Simulation summary

Crystal & Symmetry & Theory & Remark & Result \\
\hline
Ni2Pt & C2/c, no. 15 & DFT (r2SCAN) & - & cell volume (12 atoms) 147.8 Å³ \\
VPtGa & F-43m, no. 216 & vdW-DF3-opt1 & - & volume of the conventional unit cell (Z = 4) 198.4 Å³ \\
Ca2SrTi3O9 & Amm2, no. 38 & DFT (r2SCAN) & - & cell volume 350.7 Å³; number of formula units Z 2 \\
AuAg2Cd & P3m1, no. 156 & PET-OMat-S (machine-learned potential) & - & unit cell volume 74.74 Å³; number of atoms in the cell 4 \\
PdNiSi2 & Pmc21, no. 26 & MACE-MPA-0 (machine-learned potential) & - & volume of the unit cell (Z = 2) 107.1 Å³ \\
AuCl3 & P21/c & r²SCAN+rVV10 & - & cell volume V 407.9 Å³; number of atoms in the cell 16 \\
KHgAs & P63/mmc & r²SCAN+rVV10 & - & unit-cell volume 173.7 Å³; number of formula units Z 2 \\
RhCu11 & C2/m, no. 12 & PET-OMat-S (machine-learned potential) & - & unit cell volume (Z = 2) 289.2 Å³ \\
In2Ga2Al3N7 & R3m, no. 160 & DFT (r2SCAN) & - & cell volume (hexagonal axes, Z = 3) 508.8 Å³; volume per atom 12.11 Å³ \\
Rb2KAt3 & P-3m1 & DFT (r2SCAN) & - & volume of the conventional unit cell 313.6 Å³; number of formula units Z 1; volume per atom 52.27 Å³ \\
Cd3SnSe4 & Pm-3m & DFT (r2SCAN) & - & cell volume V 191.2 Å³; number of formula units Z 1 \\
MoP & P63/mmc, no. 194 & DFT (LDA) & - & cell volume V (8 atoms) 111.4 Å³ \\
HfVNb2Si8 & Imm2, no. 44 & DFT-PBEsol & - & unit cell volume 351.3 Å³; number of atoms in the cell 24 \\
Sr3SiO5 & P4/ncc, no. 130 & DFT (r2SCAN) & - & cell volume 521.6 Å³; number of formula units Z 4; volume per atom 14.49 Å³ \\
PdCu6 & P4/mmm, no. 123 & DFT (r2SCAN) & - & unit cell volume (Z = 1) 90.86 Å³ \\
Ca2HfZrO6 & Fm-3m, no. 225 & DFT-PBEsol & - & volume of the unit cell 544.4 Å³; number of atoms in the cell 40 \\
Pd5AlSb & P4/mmm & DFT (r2SCAN) & - & unit cell volume 112.8 Å³; number of atoms in the cell 7 \\
TiCoIn5 & P4/mmm, no. 123 & DFT (r2SCAN) & - & volume of the conventional unit cell (Z = 1) 142.8 Å³ \\
HfRhBi & F-43m, no. 216 & DFT (LDA) & - & volume of the conventional unit cell 249.1 Å³; number of atoms in the cell 12; volume per atom 20.76 Å³ \\
Li2NiP2 & Immm, no. 71 & DFT (r2SCAN) & - & unit-cell volume (Z = 2) 139.8 Å³ \\
Li2Hg2AlP3 & Imm2 & DFT (r2SCAN) & - & cell volume V (16 atoms) 308.5 Å³ \\
Ca12Al14O33 & I-4, no. 82 & rev-vdW-DF2 & - & unit cell volume 1732 Å³; number of atoms in the cell 118 \\
FeSb2 & I4/mcm & HISS & doubtful & cell volume 258.2 Å³; number of atoms in the cell 12 \\
TaNiIrAl & F-43m, no. 216 & DFT (r2SCAN) & - & cell volume V 228.6 Å³; number of formula units Z 4 \\